| compound | functional | remark | result | lab value |
|---|---|---|---|---|
| SrHfO3(001)/KBr(110) heterojunction | r2SCAN+rVV10 with HSE06 band edges | - | Ev(film) - Ev(substrate) 0.245 eV; Ec(film) - Ec(substrate) 0.471 eV | - |
| RuP2(101)/LiCoO2(10-14) heterojunction | r2SCAN+rVV10 with HSE06 band edges | - | Ev(film) - Ev(substrate) 1.73 eV; Ec(film) - Ec(substrate) -1.48 eV | - |
| BaCu2O2(001)/AlP(110) heterojunction | r2SCAN+rVV10 with HSE06 band edges | - | Ev(film) - Ev(substrate) 0.53 eV; Ec(film) - Ec(substrate) 0.84 eV | - |
| trigonal SiO2(10-10)/cubic ZnS(110) heterojunction | r2SCAN+rVV10 with HSE06 band edges | - | Ev(film) - Ev(substrate) -2.27 eV | the interface of SiO2 with ZnS: valence band offset 2.8 eV (ZnS's edge is the higher, (111) face) |
| RbH(100)/Cu2ZnGeTe4(001) heterojunction | r2SCAN+rVV10 with HSE06 band edges | - | Ev(film) - Ev(substrate) -1.14 eV; Ec(film) - Ec(substrate) 2.37 eV | - |
| hexagonal MoS2(0001)/CaCl2(100) heterojunction | r2SCAN+rVV10 with HSE06 band edges | - | Ev(film) - Ev(substrate) 3.08 eV; Ec(film) - Ec(substrate) -2.52 eV | - |
| Pmn21 Cu2MgSiS4(110) on R-3m B6P(0001) | r2SCAN+rVV10 with HSE06 band edges | - | Ev(film) - Ev(substrate) -0.49 eV; Ec(film) - Ec(substrate) -0.59 eV | - |
| HfSiO4(110)/Mg2SiO4(100) heterojunction | r2SCAN+rVV10 with HSE06 band edges | - | Ev(film) - Ev(substrate) -2.87 eV; Ec(film) - Ec(substrate) -2.37 eV | - |
| Fm-3m LiCl(100) on P-6m2 InSe(0001) | r2SCAN+rVV10 with HSE06 band edges | - | Ev(film) - Ev(substrate) -2.30 eV; Ec(film) - Ec(substrate) 4.49 eV | - |
| R-3m CaCN2(11-20) on P-4m2 AlInAs2(112) [zincblende (110)] | r2SCAN+rVV10 with HSE06 band edges | - | Ev(film) - Ev(substrate) -1.74 eV; Ec(film) - Ec(substrate) 1.71 eV | - |
| LaYO3(100)/LaScO3(001) heterojunction | r2SCAN+rVV10 with HSE06 band edges | - | Ev(film) - Ev(substrate) 0.26 eV; Ec(film) - Ec(substrate) 0.77 eV | - |
| Ag2BaS2(0001)/SrSe(100) heterojunction | r2SCAN+rVV10 with HSE06 band edges | - | Ev(film) - Ev(substrate) 0.0861 eV; Ec(film) - Ec(substrate) -0.867 eV | - |
| Fm-3m SrS(100) on P-3m1 BaMg2Bi2(0001) | r2SCAN+rVV10 with HSE06 band edges | - | Ev(film) - Ev(substrate) -2.78 eV; Ec(film) - Ec(substrate) 0.0665 eV | - |
| Cmc21 Al4CO4(010) on P63/mmc MoS2(0001) | r2SCAN+rVV10 with HSE06 band edges | - | Ev(film) - Ev(substrate) -2.78 eV; Ec(film) - Ec(substrate) 0.98 eV | - |
| VFeSb(110)/Y3Al5O12(110) heterojunction | r2SCAN+rVV10 with HSE06 band edges | - | Ev(film) - Ev(substrate) 3.43 eV; Ec(film) - Ec(substrate) -1.37 eV | - |
| ThCu2P2(0001)/tetragonal BaTiO3(100) heterojunction | r2SCAN+rVV10 with HSE06 band edges | - | Ev(film) - Ev(substrate) 2.76 eV; Ec(film) - Ec(substrate) -0.17 eV | - |
| I-4 InPS4(100) on Pnma GeSe(100) | r2SCAN+rVV10 with HSE06 band edges | - | Ev(film) - Ev(substrate) -2.41 eV; Ec(film) - Ec(substrate) -0.28 eV | - |
| KPrTe2(0001)/GaAs(111)A heterojunction, coincidence cell 3 | r2SCAN+rVV10 with HSE06 band edges | 4f levels left out | Ev(film) - Ev(substrate) 1.07 eV; Ec(film) - Ec(substrate) 1.37 eV | - |
| HfSiO4(100)/Ca2GeO4(101) heterojunction | r2SCAN+rVV10 with HSE06 band edges | - | Ev(film) - Ev(substrate) -0.354 eV; Ec(film) - Ec(substrate) 1.48 eV | - |
| AlN(11-20)/zinc-blende BN(110) heterojunction | r2SCAN+rVV10 with HSE06 band edges | - | Ev(film) - Ev(substrate) -0.158 eV; Ec(film) - Ec(substrate) -0.306 eV | - |
| InGaAs2(112) [zincblende (110)]/ZnGeAs2(110) heterojunction, coincidence cell 2 | r2SCAN+rVV10 | not checked against measurements | Ev(film) - Ev(substrate) 0.00 eV; Ec(film) - Ec(substrate) -0.36 eV | - |
| ZnSe(110)/CuInS2(110) heterojunction | r2SCAN+rVV10 | - | Ev(film) - Ev(substrate) -0.68 eV | - |
| KF(100)/MgS(100) heterojunction | r2SCAN+rVV10 with HSE06 band edges | - | Ev(film) - Ev(substrate) -5.08 eV; Ec(film) - Ec(substrate) -0.515 eV | - |
| XeF2(110)/MgF2(100) heterojunction | r2SCAN+rVV10 with HSE06 band edges | - | Ev(film) - Ev(substrate) 2.38 eV; Ec(film) - Ec(substrate) -3.37 eV | - |
| CdCN2(01-12)/Si(100) heterojunction, coincidence cell 2 | r2SCAN+rVV10 with HSE06 band edges | - | Ev(film) - Ev(substrate) -1.32 eV; Ec(film) - Ec(substrate) 1.16 eV | - |
| ZnSiAs2(100)/ZnO(11-20) heterojunction | r2SCAN+rVV10 with HSE06 band edges | - | Ev(film) - Ev(substrate) 2.21 eV; Ec(film) - Ec(substrate) 1.38 eV | - |
| ZnCN2(110)/Si(111) heterojunction | r2SCAN+rVV10 with HSE06 band edges | - | Ev(film) - Ev(substrate) -2.44 eV; Ec(film) - Ec(substrate) 1.37 eV | - |
| SrN2O6(110)/CdZnTe2(100) [zincblende (110)] heterojunction | r2SCAN+rVV10 with HSE06 band edges | - | Ev(film) - Ev(substrate) -3.92 eV; Ec(film) - Ec(substrate) 0.333 eV | - |
| Fm-3m Ba2MgWO6(110) on P-4m2 Si3Ge(112) [diamond structure (110)] | r2SCAN+rVV10 with HSE06 band edges | - | Ev(film) - Ev(substrate) -3.89 eV; Ec(film) - Ec(substrate) -0.42 eV | - |
| NaCl(100)/Ag2BaS2(0001) heterojunction | r2SCAN+rVV10 with HSE06 band edges | - | Ev(film) - Ev(substrate) -2.52 eV; Ec(film) - Ec(substrate) 2.17 eV | - |
| ScAl3N4(010) [wurtzite (11-20)]/AlInP2(100) [zincblende (110)] heterojunction | r2SCAN+rVV10 with HSE06 band edges | - | Ev(film) - Ev(substrate) -1.84 eV; Ec(film) - Ec(substrate) 1.01 eV | - |
| InSe(0001) (P6_3/mmc)/In6S7(101) heterojunction | r2SCAN+rVV10 with HSE06 band edges | - | Ev(film) - Ev(substrate) -0.869 eV; Ec(film) - Ec(substrate) -0.452 eV | - |